[r2SCAN] Ag2Sr4Zn in R-3m: volume = 34 Å3/atom
[r2SCAN with HSE06 band edges] V2WO8 in Cm, Mo on V's site, site 2a at 0.38 0 0.21 (remark: further charges may be stable): number of unpaired electrons (q = +1) = 0.00, number of unpaired electrons (q = 0) = 1
[r2SCAN] B3MnNb in Cmcm: C44 = 213 GPa, C55 = 237 GPa, C66 = 217 GPa
[BEEF-vdW] IrRhSiZn (110) surface in F-43m, d_slab = 10.4 Å: density of states within about 0.2 eV of the Fermi energy = 0.391 states/eV per atom
[r2SCAN+rVV10] MoTe2 in P2_1/m, isolated Cu impurity (remark: it replaces Mo; with a chemical potential of -0.87 eV for the replaced atom): E_sol relative to the pure solute element = 1.16 eV
[RPBE] Cu9Mg2Pr (10-10) surface in P6_3/mmc: H adsorption energy (RPBE) = -0.399 eV
[r2SCAN+rVV10] Ge3La6S2Te in C2/m: d_NN(La–Ge) = 3.00 Å, d_NN(La–S) = 3.06 Å, d_NN(La–Te) = 3.20 Å
[LDA] Cd4SSe2Te in R3m, (10-10) biaxial strain, ε = +1%: total energy per atom referenced to zero strain = 1.220 meV per atom, average in-plane normal stress (+ tensile, − compressive) = 0.697 GPa
[HSE06] monoclinic Ga2O3, complex formed by Ti substituting for Ga and Zn substituting for Ga (TiGa–ZnGa): E_bind (Ti(Ga)^{•} + Zn(Ga)^{•} -> (Ti(Ga)-Zn(Ga))^{••}, isolated defects minus complex) = -0.12 eV, E_bind (Ti(Ga)^{•} + Zn(Ga)^{×} -> (Ti(Ga)-Zn(Ga))^{•}, isolated defects minus complex) = 0.24 eV, E_bind (Ti(Ga)^{•} + Zn(Ga)′ -> (Ti(Ga)-Zn(Ga))^{×}, isolated defects minus complex) = 0.62 eV, E_bind (Ti(Ga)^{×} + Zn(Ga)′ -> (Ti(Ga)-Zn(Ga))′, isolated defects minus complex) = 0.06 eV
[r2SCAN] stannite CdCu2GeS4: energy spacing of the two uppermost valence bands = 0.00 eV
[HSE06] Cu6Hg3Sb4S12 in R3: computed minimum vertical gap between the valence and conduction bands = 1.11 eV, computed band-gap energy (incl. SOC) = 1.09 eV, computed E_g^dir (with SOC) = 1.09 eV
[PBEsol] ordered Si0.5Ge0.1Sn0.4 in I-4m2, under 2 GPa (remark: without LO-TO splitting): highest-frequency Γ mode without LO–TO splitting = 371 cm⁻¹
[r2SCAN with HSE06 band edges] Mo2O9Zn3 in P2_1/m, Mo antisite on the Zn site (MoZn), 2e (0.35, 0.25, 0.2), under optimal growth conditions for forming this defect: E_form (E_F at midgap) = 1.67 eV
[r2SCAN] Ag3Mg2Se6U in C2/m: energy offset ΔE to the next same-spin valence band = 0.00 eV
[r2SCAN] La2NbO10RbTi2 in P4mm: ΔE_f = -3.3 eV per atom
[r2SCAN] PdS2Sc6Se3 in C2/m: width of the energy range where the principal components of Re ε differ in sign = 0.00 eV, absorptive part ε_2 of the interband dielectric function averaged from 800 to 2500 nm = 28